crystal, space group, theory, result
NbCo, Pnma, DFT-r2SCAN, mean Bader charge (Nb) 0.94 e; mean Bader charge (Co) -0.94 e
CoRh2Ir9, P4/mmm, DFT-r2SCAN, mean Bader charge (Co) 0.62 e; mean Bader charge (Rh) 0.17 e; mean Bader charge (Ir) -0.11 e
OsBr4, Pbca, r²SCAN+rVV10, mean Bader charge (Os) 1.07 e; mean Bader charge (Br) -0.27 e
Ti4NiIr, P4/mmm, DFT-r2SCAN, mean Bader charge (Ni) -1.43 e; mean Bader charge (Ir) -1.79 e
PaCo3P, I4mm, DFT-r2SCAN, mean Bader charge (Pa) 1.68 e; mean Bader charge (Co) -0.32 e; mean Bader charge (P) -0.73 e
Cs3Tl3CdBr8, R-3m, r²SCAN+rVV10, mean Bader charge (Cs) 0.84 e; mean Bader charge (Tl) 0.68 e; mean Bader charge (Cd) 1.11 e; mean Bader charge (Br) -0.71 e
Na3AmBr6, R3, r²SCAN+rVV10, mean Bader charge (Na) 0.88 e; mean Bader charge (Am) 1.90 e; mean Bader charge (Br) -0.75 e
NaCl-type LaO, -, DFT-r2SCAN, mean Bader charge (La) 1.49 e; mean Bader charge (O) -1.49 e
AgCuS, Fddd, DFT-r2SCAN, mean Bader charge (Ag) 0.40 e; mean Bader charge (Cu) 0.40 e; mean Bader charge (S) -0.80 e
NiRuRh, Imm2, DFT-r2SCAN, mean Bader charge (Ni) 0.09 e; mean Bader charge (Ru) 0.10 e; mean Bader charge (Rh) -0.18 e
La3O3(PO4), C2/m, DFT-r2SCAN, mean Bader charge (La) 2.17 e; mean Bader charge (P) 3.85 e; mean Bader charge (O) -1.48 e
NaFe2O3, P2_1/m, r²SCAN+U, mean Bader charge (Na) 0.86 e; mean Bader charge (Fe) 1.64 e; mean Bader charge (O) -1.38 e
Cs10AlO5, Pnnm, r²SCAN+rVV10, mean Bader charge (Cs) 0.55 e; mean Bader charge (Al) 2.52 e; mean Bader charge (O) -1.56 e
Rb6BaCl8, Fm-3m, r²SCAN+rVV10, mean Bader charge (Rb) 0.86 e; mean Bader charge (Ba) 1.58 e; mean Bader charge (Cl) -0.84 e
K2LiNiCl6, R-3m, r²SCAN+U, mean Bader charge (K) 0.89 e; mean Bader charge (Li) 0.91 e; mean Bader charge (Ni) 1.17 e; mean Bader charge (Cl) -0.64 e
C14H26CuO20S2, P-1, r²SCAN+rVV10, mean Bader charge (Cu) 1.32 e; mean Bader charge (H) 0.52 e; mean Bader charge (C) 0.30 e; mean Bader charge (O) -1.28 e; mean Bader charge (S) 3.35 e